Values from experiment

formula, source, heat capacity [k_B per atom]
I (Regnault 1840s value), experimental, 3.457
I (293 K), experimental, 3.36